Crystal, Symmetry, Method, Density of states at the Fermi energy [per eV per atom]
SrNi4Si4, P42/nmc, DFT-r2SCAN, 0.36
Bi2IrO6, "Pc, monoclinic", DFT-r2SCAN, 0.074
SrMg6Ge2, "P4/mmm, tetragonal", DFT-r2SCAN, 0.30
TaCoRh2, "P4/mmm, tetragonal", DFT-r2SCAN, 0.51
CeEu2Si4, "Immm, orthorhombic", DFT-r2SCAN, 0.71
BaAu2Al2, "C2/c, monoclinic", DFT-r2SCAN, 0.36
LaMgGa2, "Pnma, orthorhombic", DFT-r2SCAN, 0.43
Ti4Zn3Al2, "C2/m, monoclinic", DFT-r2SCAN, 0.49
Ni5Pt7, "P-1, triclinic", DFT-r2SCAN, 0.95
BaMgGa3, "I-4m2, tetragonal", DFT-r2SCAN, 0.37
Sr3In8Sn3, Immm, DFT-r2SCAN, 0.34
NiHfON, "P21/m, monoclinic", DFT-r2SCAN, 0.25
VCr5Ir6, "Immm, orthorhombic", DFT-r2SCAN, 0.90
La3MgP2N6, "P-3m1, trigonal", DFT-r2SCAN, 0.21
GeTe, "P3m1, trigonal", r²SCAN+rVV10, 0.10
TmZnAl, "P63/mmc, hexagonal", DFT-r2SCAN, 0.60